Simulation summary

- Ca2InRhO6 (space group No. 14): DFT (r2SCAN) phonon entropy Sph(50 K) 10 J/(mol K), phonon entropy Sph(100 K) 46 J/(mol K), phonon entropy Sph(200 K) 131 J/(mol K), phonon entropy Sph(298 K) 204 J/(mol K), phonon entropy Sph(600 K) 358 J/(mol K), phonon entropy Sph(1000 K) 480 J/(mol K)
- Hf2Zn (space group No. 139): DFT (r2SCAN) phonon entropy Sph(50 K) 15.6 J/(mol K), phonon entropy Sph(100 K) 47.1 J/(mol K), phonon entropy Sph(200 K) 92.1 J/(mol K), phonon entropy Sph(298 K) 120.6 J/(mol K), phonon entropy Sph(600 K) 171.9 J/(mol K), phonon entropy Sph(1000 K) 210.0 J/(mol K)
- Ag2In2Te3S (space group No. 5): r2SCAN+rVV10 phonon entropy Sph(50 K) 82.4 J/(mol K), phonon entropy Sph(100 K) 169.6 J/(mol K), phonon entropy Sph(200 K) 288.0 J/(mol K), phonon entropy Sph(298 K) 364.0 J/(mol K), phonon entropy Sph(600 K) 500.0 J/(mol K), phonon entropy Sph(1000 K) 601.6 J/(mol K)
- Cu3MnSe4 (space group No. 121): DFT (r2SCAN) phonon entropy Sph(50 K) 52.0 J/(mol K), phonon entropy Sph(100 K) 126.4 J/(mol K), phonon entropy Sph(200 K) 237.6 J/(mol K), phonon entropy Sph(298 K) 312.0 J/(mol K), phonon entropy Sph(600 K) 448.0 J/(mol K), phonon entropy Sph(1000 K) 548.8 J/(mol K)
- Sr2PdH4 (space group No. 62): DFT (r2SCAN) phonon entropy Sph(50 K) 19.6 J/(mol K), phonon entropy Sph(100 K) 55.3 J/(mol K), phonon entropy Sph(200 K) 110.6 J/(mol K), phonon entropy Sph(298 K) 153.3 J/(mol K), phonon entropy Sph(600 K) 246.4 J/(mol K), phonon entropy Sph(1000 K) 326.2 J/(mol K)
- TiCuGe (space group No. 62): DFT (r2SCAN) phonon entropy Sph(50 K) 6.3 J/(mol K), phonon entropy Sph(100 K) 25.5 J/(mol K), phonon entropy Sph(200 K) 62.7 J/(mol K), phonon entropy Sph(298 K) 89.4 J/(mol K), phonon entropy Sph(600 K) 139.5 J/(mol K), phonon entropy Sph(1000 K) 177.3 J/(mol K)
- Sm3CuSiS7 (space group No. 173): DFT (r2SCAN) phonon entropy Sph(50 K) 34 J/(mol K), phonon entropy Sph(100 K) 110 J/(mol K), phonon entropy Sph(200 K) 250 J/(mol K), phonon entropy Sph(298 K) 350 J/(mol K), phonon entropy Sph(600 K) 547 J/(mol K), phonon entropy Sph(1000 K) 697 J/(mol K)
- ZnSn(BO3)2 (space group No. 148): DFT (r2SCAN) phonon entropy Sph(50 K) 6 J/(mol K), phonon entropy Sph(100 K) 30 J/(mol K), phonon entropy Sph(200 K) 89 J/(mol K), phonon entropy Sph(298 K) 144 J/(mol K), phonon entropy Sph(600 K) 273 J/(mol K), phonon entropy Sph(1000 K) 387 J/(mol K)
- Ba2Sr2Fe4O11 (space group Cmmm): r2SCAN+U phonon entropy Sph(50 K) 23 J/(mol K), phonon entropy Sph(100 K) 103 J/(mol K), phonon entropy Sph(200 K) 283 J/(mol K), phonon entropy Sph(298 K) 431 J/(mol K), phonon entropy Sph(600 K) 733 J/(mol K), phonon entropy Sph(1000 K) 967 J/(mol K)
- KYP4O12 (space group No. 15): DFT (r2SCAN) phonon entropy Sph(50 K) 27 J/(mol K), phonon entropy Sph(100 K) 86 J/(mol K), phonon entropy Sph(200 K) 205 J/(mol K), phonon entropy Sph(298 K) 308 J/(mol K), phonon entropy Sph(600 K) 544 J/(mol K), phonon entropy Sph(1000 K) 751 J/(mol K)
- Ge2Te3 (space group P-31m): r2SCAN+rVV10 phonon entropy Sph(50 K) 41.5 J/(mol K), phonon entropy Sph(100 K) 98.5 J/(mol K), phonon entropy Sph(200 K) 174.0 J/(mol K), phonon entropy Sph(298 K) 221.5 J/(mol K), phonon entropy Sph(600 K) 307.0 J/(mol K), phonon entropy Sph(1000 K) 370.5 J/(mol K)
- RuIn3 (space group No. 136): DFT (r2SCAN) phonon entropy Sph(50 K) 22.0 J/(mol K), phonon entropy Sph(100 K) 62.0 J/(mol K), phonon entropy Sph(200 K) 120.0 J/(mol K), phonon entropy Sph(298 K) 157.6 J/(mol K), phonon entropy Sph(600 K) 226.0 J/(mol K), phonon entropy Sph(1000 K) 276.4 J/(mol K)
- CdCl2-type NiI2 (space group R-3m): r2SCAN+U+rVV10 phonon entropy Sph(50 K) 21.6 J/(mol K), phonon entropy Sph(100 K) 55.8 J/(mol K), phonon entropy Sph(200 K) 101.7 J/(mol K), phonon entropy Sph(298 K) 130.5 J/(mol K), phonon entropy Sph(600 K) 182.1 J/(mol K), phonon entropy Sph(1000 K) 219.9 J/(mol K); vs measured: standard entropy 138.7 J/(mol K) (298 K)
- ordered Sn0.875Ge0.125O2 (space group No. 71): DFT (r2SCAN) phonon entropy Sph(50 K) 2.1 J/(mol K), phonon entropy Sph(100 K) 10.8 J/(mol K), phonon entropy Sph(200 K) 32.4 J/(mol K), phonon entropy Sph(298 K) 51.6 J/(mol K), phonon entropy Sph(600 K) 95.4 J/(mol K), phonon entropy Sph(1000 K) 131.7 J/(mol K)
- TlCl2 (space group No. 88): r2SCAN+rVV10 phonon entropy Sph(50 K) 37.2 J/(mol K), phonon entropy Sph(100 K) 71.7 J/(mol K), phonon entropy Sph(200 K) 116.1 J/(mol K), phonon entropy Sph(298 K) 144.3 J/(mol K), phonon entropy Sph(600 K) 195.6 J/(mol K), phonon entropy Sph(1000 K) 233.7 J/(mol K)
- Pt2NiGe (space group Fmmm): DFT (r2SCAN) phonon entropy Sph(50 K) 19.6 J/(mol K), phonon entropy Sph(100 K) 57.6 J/(mol K), phonon entropy Sph(200 K) 114.8 J/(mol K), phonon entropy Sph(298 K) 152.0 J/(mol K), phonon entropy Sph(600 K) 220.0 J/(mol K), phonon entropy Sph(1000 K) 270.8 J/(mol K)
- C6H4Br2 (space group No. 14): r2SCAN+rVV10 phonon entropy Sph(50 K) 37 J/(mol K), phonon entropy Sph(100 K) 76 J/(mol K), phonon entropy Sph(200 K) 133 J/(mol K), phonon entropy Sph(298 K) 180 J/(mol K), phonon entropy Sph(600 K) 296 J/(mol K), phonon entropy Sph(1000 K) 410 J/(mol K)
- CaIn2SnO6 (space group No. 146): DFT (r2SCAN) phonon entropy Sph(50 K) 11 J/(mol K), phonon entropy Sph(100 K) 46 J/(mol K), phonon entropy Sph(200 K) 128 J/(mol K), phonon entropy Sph(298 K) 199 J/(mol K), phonon entropy Sph(600 K) 352 J/(mol K), phonon entropy Sph(1000 K) 474 J/(mol K)
- ZnInMoO4 (space group No. 74): r2SCAN+U phonon entropy Sph(50 K) 8.4 J/(mol K), phonon entropy Sph(100 K) 33.6 J/(mol K), phonon entropy Sph(200 K) 89.6 J/(mol K), phonon entropy Sph(298 K) 139.3 J/(mol K), phonon entropy Sph(600 K) 245.7 J/(mol K), phonon entropy Sph(1000 K) 331.8 J/(mol K)
- B2CS (space group I-42d): DFT (r2SCAN) phonon entropy Sph(50 K) 0.0 J/(mol K), phonon entropy Sph(100 K) 2.0 J/(mol K), phonon entropy Sph(200 K) 12.8 J/(mol K), phonon entropy Sph(298 K) 28.4 J/(mol K), phonon entropy Sph(600 K) 75.2 J/(mol K), phonon entropy Sph(1000 K) 119.6 J/(mol K)
- Sc3O2F5 (space group No. 62): DFT (r2SCAN) phonon entropy Sph(50 K) 6 J/(mol K), phonon entropy Sph(100 K) 34 J/(mol K), phonon entropy Sph(200 K) 113 J/(mol K), phonon entropy Sph(298 K) 185 J/(mol K), phonon entropy Sph(600 K) 338 J/(mol K), phonon entropy Sph(1000 K) 461 J/(mol K)
- Mg6MnSe8 (space group Fm-3m): DFT (r2SCAN) phonon entropy Sph(50 K) 42 J/(mol K), phonon entropy Sph(100 K) 156 J/(mol K), phonon entropy Sph(200 K) 356 J/(mol K), phonon entropy Sph(298 K) 492 J/(mol K), phonon entropy Sph(600 K) 746 J/(mol K), phonon entropy Sph(1000 K) 934 J/(mol K)
- ZnC2O4N4H6 (space group Pc): r2SCAN+rVV10 phonon entropy Sph(50 K) 19 J/(mol K), phonon entropy Sph(100 K) 60 J/(mol K), phonon entropy Sph(200 K) 136 J/(mol K), phonon entropy Sph(298 K) 201 J/(mol K), phonon entropy Sph(600 K) 362 J/(mol K), phonon entropy Sph(1000 K) 522 J/(mol K)
- LaInS3 (space group Pnma): DFT (r2SCAN) phonon entropy Sph(50 K) 17.5 J/(mol K), phonon entropy Sph(100 K) 55.5 J/(mol K), phonon entropy Sph(200 K) 120.0 J/(mol K), phonon entropy Sph(298 K) 165.0 J/(mol K), phonon entropy Sph(600 K) 249.0 J/(mol K), phonon entropy Sph(1000 K) 311.5 J/(mol K)